[PET-MAD-S 1.6 (machine-learned potential)] InGaSb2 (Pmn21): unit-cell volume = 509.8 Å³, number of formula units Z = 4
[GGA-PBE] Ru2Al9 (P21/c): unit cell volume = 363.0 Å³, number of formula units Z = 2, volume per atom = 16.50 Å³
[SevenNet-0 (machine-learned potential)] TiAgPtAl (I-4m2, tetragonal): unit cell volume (Z = 2) = 127.0 Å³
[GGA-PBE] breithauptite (NiSb) (P63/mmc): cell volume (4 atoms) = 70.17 Å³, volume per atom = 17.54 Å³
[PET-OMAD-S (machine-learned potential)] MgSnCu3Ag (R3m, rhombohedral): conventional cell volume (hexagonal axes) = 276.0 Å³, number of formula units Z = 3
[r²SCAN] inverse perovskite Sc3InN: unit-cell volume (5 atoms) = 88.40 Å³
[BEEF-vdW] Ba2InO3Cl (P4/nmm, tetragonal): unit cell volume (Z = 2) = 282.6 Å³
[GGA-PBEsol] MnFe2Ge (Fm-3m, cubic): volume of the unit cell (Z = 4) = 176.9 Å³
[DFT-LDA] Na2TaNbO6 (R-3, rhombohedral): volume of the conventional unit cell (hexagonal axes) = 344.5 Å³, number of formula units Z = 3, volume per atom = 11.48 Å³
[GGA-PBEsol] zinc diarsenide (I4_122, tetragonal): cell volume = 250.3 Å³, number of atoms in the cell = 12, volume per atom = 20.86 Å³
[r²SCAN] antifluorite Li2S (Fm-3m): volume of the conventional unit cell (12 atoms) = 186.5 Å³
[r²SCAN+rVV10] arsenic selenide (R-3m, rhombohedral): cell volume V (hexagonal axes, 15 atoms) = 346.4 Å³, volume per atom = 23.09 Å³
[r²SCAN] LiSc3Ga4 (I4/mmm): cell volume = 286.7 Å³, number of formula units Z = 2
[r²SCAN] CoRh2 (P-6m2, hexagonal): conventional cell volume = 78.00 Å³, number of formula units Z = 2
[r²SCAN] LaY2GaO6 (P21): cell volume V (20 atoms) = 260.2 Å³
[DFT-LDA] KLiPdBr4 (Pmmm, orthorhombic): unit cell volume (7 atoms) = 187.9 Å³
[PET-OMAD-S (machine-learned potential)] ScRhCu4 (F-43m, cubic): unit cell volume = 309.9 Å³, number of formula units Z = 4, volume per atom = 12.91 Å³
[r²SCAN+rVV10] platinum carbide (P3, trigonal): volume of the conventional unit cell (80 atoms) = 977.6 Å³
[GGA-PBEsol] Cs2GeF2Cl4 (I4/mmm, tetragonal): cell volume = 497.7 Å³, number of formula units Z = 2, volume per atom = 27.65 Å³
[r²SCAN] Ca3Ag4Pb2 (P-6m2, hexagonal): conventional cell volume (9 atoms) = 224.1 Å³
[HSE] KScS2 (R-3m, rhombohedral): unit cell volume (hexagonal axes, Z = 3) = 276.0 Å³, volume per atom = 23.00 Å³
[GGA-PBEsol] K2I3Cl (P-1, triclinic): cell volume = 522.8 Å³, number of formula units Z = 2, volume per atom = 43.57 Å³
[r²SCAN] CuNiSe2 (P-1, triclinic): unit cell volume (Z = 2) = 143.8 Å³
[MACE-MPA-0 (machine-learned potential)] CaInCo2Al8 (Cmmm): cell volume = 437.7 Å³, number of formula units Z = 2, volume per atom = 18.24 Å³
[GGA-PBEsol] IrSi2 (C2/m, monoclinic): volume of the conventional unit cell = 176.3 Å³, number of formula units Z = 4
[DFT-LDA] Hg2Zn5S6Se (R3m, rhombohedral): cell volume (hexagonal axes) = 868.7 Å³, number of atoms in the cell = 42
[r²SCAN] CsPb(BF4)3 (Cm, monoclinic): unit cell volume = 552.2 Å³, number of atoms in the cell = 34, volume per atom = 16.24 Å³
[GGA-PBEsol] Ag5FCl4 (I4/mmm): unit-cell volume (20 atoms) = 408.2 Å³
[DFT-LDA] La2Al2Pb3Ge (P3m1, trigonal) (remark: doubtful: this method may have relaxed the cell to another structure than the given one): cell volume (Z = 1) = 212.8 Å³
[r²SCAN+rVV10] scheelite-type calcium molybdate: unit cell volume (24 atoms) = 306.0 Å³
[DFT-LDA] LaGaIn2O6 (R-3, rhombohedral): volume of the unit cell (hexagonal axes, Z = 3) = 415.5 Å³
[MEAM (force field)] MnFe4Ni11 (Cm, monoclinic): conventional cell volume = 362.5 Å³, number of atoms in the cell = 32